With r²SCAN+rVV10, we obtain for Sn(SCN)2 (tin(II) thiocyanate) in P-1, no. 2 a number of electrons in occupied 5s states per Sn atom of 1.8, a DOS-weighted average of E − E_VBM over occupied Sn 5s states of -4.63 eV, a number of electrons in occupied 5p states per Sn atom of 1.3, a DOS-weighted average of E − E_VBM over occupied Sn 5p states of -3.96 eV, a number of electrons in occupied 2p states per C atom of 2.1 and a DOS-weighted average of E − E_VBM over occupied C 2p states of -4.79 eV. Calculations on Sr2InHfO6 in P21/c with r2SCAN meta-GGA yield a number of electrons in occupied 2p states per O atom of 5.0 and an occupied O 2p band center relative to the Fermi level of -1.51 eV. With r²SCAN+rVV10, we obtain for C12H10Br2N2 in P21/c a number of electrons in occupied 4p states per Br atom of 5.1 and a DOS-weighted average of E − E_VBM over occupied Br 4p states of -1.80 eV. With r2SCAN meta-GGA, we obtain for Li2IrIn intermetallic in F-43m, no. 216 a number of electrons in occupied 5d states per Ir atom of 8.4, an occupied Ir 5d band center relative to the Fermi level of -1.90 eV, a number of electrons in occupied 5s states per In atom of 1.3, an occupied In 5s band center relative to the Fermi level of -6.04 eV, a number of electrons in occupied 5p states per In atom of 2.4 and an occupied In 5p band center relative to the Fermi level of -2.78 eV. Calculations on K2MoO2S2 (potassium dithiomolybdate) in C2/c, no. 15 with r²SCAN+rVV10 yield a number of electrons in occupied 3p states per S atom of 4.7 and a DOS-weighted average of E − E_VBM over occupied S 3p states of -1.49 eV. With r2SCAN meta-GGA, we obtain for TiCoRuGa intermetallic in F-43m, no. 216 a number of electrons in occupied 4s states per Ga atom of 1.2, an occupied Ga 4s band center relative to the Fermi level of -7.85 eV, a number of electrons in occupied 4p states per Ga atom of 2.5 and an occupied Ga 4p band center relative to the Fermi level of -3.95 eV. Calculations on Mn3Fe2Nb(PO4)6 in P1 with r²SCAN+U yield a number of electrons in occupied 3d states per Mn atom of 4.8, a DOS-weighted average of E − E_VBM over occupied Mn 3d states of -4.01 eV, a number of electrons in occupied 3d states per Fe atom of 6.1, a DOS-weighted average of E − E_VBM over occupied Fe 3d states of -3.37 eV, a number of electrons in occupied 4d states per Nb atom of 2.5 and a DOS-weighted average of E − E_VBM over occupied Nb 4d states of -6.06 eV. With r2SCAN meta-GGA, we obtain for La6Rh3Cu intermetallic in P21/m, no. 11 a number of electrons in occupied 3d states per Cu atom of 9.7 and an occupied Cu 3d band center relative to the Fermi level of -3.09 eV. With r2SCAN meta-GGA, we obtain for TlS2IO8 in C2/m, no. 12 a number of electrons in occupied 6s states per Tl atom of 2.0, a DOS-weighted average of E − E_VBM over occupied Tl 6s states of -1.68 eV, a number of electrons in occupied 6p states per Tl atom of 0.4, a DOS-weighted average of E − E_VBM over occupied Tl 6p states of -3.73 eV, a number of electrons in occupied 3p states per S atom of 1.2 and a DOS-weighted average of E − E_VBM over occupied S 3p states of -6.16 eV. With r2SCAN meta-GGA, we obtain for NbV5Mo2 intermetallic in I4/mmm, no. 139 a number of electrons in occupied 4d states per Nb atom of 4.5, an occupied Nb 4d band center relative to the Fermi level of -1.98 eV, a number of electrons in occupied 3d states per V atom of 3.9, an occupied V 3d band center relative to the Fermi level of -1.48 eV, a number of electrons in occupied 4d states per Mo atom of 5.4 and an occupied Mo 4d band center relative to the Fermi level of -2.11 eV. With r2SCAN meta-GGA, we obtain for NaBeZnAs2 (sodium beryllium zinc arsenide) in C2/m, no. 12 a number of electrons in occupied 3d states per Zn atom of 10, a DOS-weighted average of E − E_VBM over occupied Zn 3d states of -7.85 eV, a number of electrons in occupied 4s states per As atom of 1.6, a DOS-weighted average of E − E_VBM over occupied As 4s states of -11.40 eV, a number of electrons in occupied 4p states per As atom of 4.1 and a DOS-weighted average of E − E_VBM over occupied As 4p states of -3.40 eV. Calculations on C9H8OS in P212121, no. 19 with r²SCAN+rVV10 yield a number of electrons in occupied 2p states per C atom of 2.9, a DOS-weighted average of E − E_VBM over occupied C 2p states of -4.54 eV, a number of electrons in occupied 1s states per H atom of 0.7, a DOS-weighted average of E − E_VBM over occupied H 1s states of -6.00 eV, a number of electrons in occupied 2p states per O atom of 4.8 and a DOS-weighted average of E − E_VBM over occupied O 2p states of -2.73 eV. Calculations on MgRhIrIn in F-43m with r2SCAN meta-GGA yield a number of electrons in occupied 5p states per In atom of 2.4 and an occupied In 5p band center relative to the Fermi level of -3.52 eV. Calculations on Mn2NiPd6 intermetallic in Fmmm, no. 69 with r2SCAN meta-GGA yield a number of electrons in occupied 3d states per Mn atom of 5.5, an occupied Mn 3d band center relative to the Fermi level of -2.94 eV, a number of electrons in occupied 3d states per Ni atom of 8.7, an occupied Ni 3d band center relative to the Fermi level of -1.75 eV, a number of electrons in occupied 4d states per Pd atom of 9.4 and an occupied Pd 4d band center relative to the Fermi level of -2.74 eV. With r2SCAN meta-GGA, we obtain for Eu3NbO6 (europium niobium oxide) in P21/c, no. 14 a number of electrons in occupied 2p states per O atom of 4.8 and a DOS-weighted average of E − E_VBM over occupied O 2p states of -4.57 eV. With r²SCAN+U, we obtain for KMnF3 in I4/mcm a number of electrons in occupied 3p states per K atom of 6.0, a DOS-weighted average of E − E_VBM over occupied K 3p states of -12.45 eV, a number of electrons in occupied 3d states per Mn atom of 5.2, a DOS-weighted average of E − E_VBM over occupied Mn 3d states of -1.57 eV, a number of electrons in occupied 2p states per F atom of 5.8 and a DOS-weighted average of E − E_VBM over occupied F 2p states of -4.17 eV. Calculations on Sc8As3PS4 in R-3m, no. 166 with r2SCAN meta-GGA yield a number of electrons in occupied 3d states per Sc atom of 1.9, an occupied Sc 3d band center relative to the Fermi level of -3.46 eV, a number of electrons in occupied 4s states per As atom of 1.6, an occupied As 4s band center relative to the Fermi level of -11.64 eV, a number of electrons in occupied 4p states per As atom of 4.1 and an occupied As 4p band center relative to the Fermi level of -3.42 eV. With r2SCAN meta-GGA, we obtain for CePdGa5 intermetallic in P4/mmm, no. 123 a number of electrons in occupied 5d states per Ce atom of 2.7, an occupied Ce 5d band center relative to the Fermi level of -3.02 eV, a number of electrons in occupied 4f states per Ce atom of 1.1, an occupied Ce 4f band center relative to the Fermi level of -0.48 eV, a number of electrons in occupied 4d states per Pd atom of 9.1 and an occupied Pd 4d band center relative to the Fermi level of -4.24 eV. Calculations on LaCo2Ga3 intermetallic in Cmcm, no. 63 with r2SCAN meta-GGA yield a number of electrons in occupied 5d states per La atom of 2.2, an occupied La 5d band center relative to the Fermi level of -2.55 eV, a number of electrons in occupied 4f states per La atom of 0.2, an occupied La 4f band center relative to the Fermi level of -1.72 eV, a number of electrons in occupied 3d states per Co atom of 7.8 and an occupied Co 3d band center relative to the Fermi level of -2.38 eV. With r2SCAN meta-GGA, we obtain for Ca3Zn2Ge2 in C2/m a number of electrons in occupied 3d states per Zn atom of 10, an occupied Zn 3d band center relative to the Fermi level of -7.51 eV, a number of electrons in occupied 4s states per Ge atom of 1.7, an occupied Ge 4s band center relative to the Fermi level of -8.20 eV, a number of electrons in occupied 4p states per Ge atom of 4.0 and an occupied Ge 4p band center relative to the Fermi level of -2.01 eV. Calculations on Hf4NiAuP2 (hafnium nickel gold phosphide) in Pm, no. 6 with r2SCAN meta-GGA yield a number of electrons in occupied 3p states per P atom of 3.8 and an occupied P 3p band center relative to the Fermi level of -4.63 eV. Calculations on Sr2Ti2As2OF2 in I4/mmm, no. 139 with r2SCAN meta-GGA yield a number of electrons in occupied 3d states per Ti atom of 2.6, a DOS-weighted average of E − E_VBM over occupied Ti 3d states of -2.49 eV, a number of electrons in occupied 4s states per As atom of 1.7, a DOS-weighted average of E − E_VBM over occupied As 4s states of -10.59 eV, a number of electrons in occupied 4p states per As atom of 4.3 and a DOS-weighted average of E − E_VBM over occupied As 4p states of -2.40 eV. Calculations on ordered Rb0.75K0.25O2 in I-42m, no. 121 with r2SCAN meta-GGA yield a number of electrons in occupied 4p states per Rb atom of 6.0, a DOS-weighted average of E − E_VBM over occupied Rb 4p states of -10.57 eV, a number of electrons in occupied 3p states per K atom of 6.0, a DOS-weighted average of E − E_VBM over occupied K 3p states of -13.74 eV, a number of electrons in occupied 2p states per O atom of 4.3 and a DOS-weighted average of E − E_VBM over occupied O 2p states of -4.34 eV. With r2SCAN meta-GGA, we obtain for YZr3Co8 in R3m a number of electrons in occupied 4d states per Y atom of 2.5, an occupied Y 4d band center relative to the Fermi level of -2.64 eV, a number of electrons in occupied 4d states per Zr atom of 3.2, an occupied Zr 4d band center relative to the Fermi level of -2.57 eV, a number of electrons in occupied 3d states per Co atom of 7.8 and an occupied Co 3d band center relative to the Fermi level of -2.38 eV. With r2SCAN meta-GGA, we obtain for CaYPd4Sn2 intermetallic in P-6m2, no. 187 a number of electrons in occupied 4d states per Y atom of 1.9, an occupied Y 4d band center relative to the Fermi level of -2.61 eV, a number of electrons in occupied 4d states per Pd atom of 9.4, an occupied Pd 4d band center relative to the Fermi level of -3.15 eV, a number of electrons in occupied 5s states per Sn atom of 1.4 and an occupied Sn 5s band center relative to the Fermi level of -7.78 eV. Calculations on La2Ni4AuP3 (lanthanum nickel gold phosphide) in P-4m2, no. 115 with r2SCAN meta-GGA yield a number of electrons in occupied 5d states per La atom of 2.3, an occupied La 5d band center relative to the Fermi level of -3.21 eV, a number of electrons in occupied 4f states per La atom of 0.2, an occupied La 4f band center relative to the Fermi level of -2.16 eV, a number of electrons in occupied 3d states per Ni atom of 8.9 and an occupied Ni 3d band center relative to the Fermi level of -1.91 eV. Calculations on ScMoO4F in C2/m, no. 12 with r2SCAN meta-GGA yield a number of electrons in occupied 2p states per F atom of 5.6 and a DOS-weighted average of E − E_VBM over occupied F 2p states of -2.53 eV. Calculations on Ba2Ag3Ge in Pmm2 with r2SCAN meta-GGA yield a number of electrons in occupied 5p states per Ba atom of 6.0, an occupied Ba 5p band center relative to the Fermi level of -13.95 eV, a number of electrons in occupied 4d states per Ag atom of 9.9, an occupied Ag 4d band center relative to the Fermi level of -4.89 eV, a number of electrons in occupied 4s states per Ge atom of 1.7 and an occupied Ge 4s band center relative to the Fermi level of -8.00 eV. Calculations on Sc3ZnGa in Cmcm with r2SCAN meta-GGA yield a number of electrons in occupied 4p states per Ga atom of 2.9 and an occupied Ga 4p band center relative to the Fermi level of -2.23 eV. Calculations on MgIn2Ga9 in P4/mmm with r2SCAN meta-GGA yield a number of electrons in occupied 5s states per In atom of 1.2, an occupied In 5s band center relative to the Fermi level of -4.43 eV, a number of electrons in occupied 5p states per In atom of 1.6, an occupied In 5p band center relative to the Fermi level of -3.97 eV, a number of electrons in occupied 4s states per Ga atom of 1.2 and an occupied Ga 4s band center relative to the Fermi level of -5.54 eV. With r²SCAN+rVV10, we obtain for ZnN4H8Te in P21 a number of electrons in occupied 5s states per Te atom of 1.9, a DOS-weighted average of E − E_VBM over occupied Te 5s states of -9.81 eV, a number of electrons in occupied 5p states per Te atom of 5.2 and a DOS-weighted average of E − E_VBM over occupied Te 5p states of -0.90 eV. With r2SCAN meta-GGA, we obtain for La3Ni2IrZn3 in P-62m a number of electrons in occupied 5d states per La atom of 2.6, an occupied La 5d band center relative to the Fermi level of -2.28 eV, a number of electrons in occupied 4f states per La atom of 0.2, an occupied La 4f band center relative to the Fermi level of -1.57 eV, a number of electrons in occupied 3d states per Ni atom of 8.9 and an occupied Ni 3d band center relative to the Fermi level of -1.78 eV.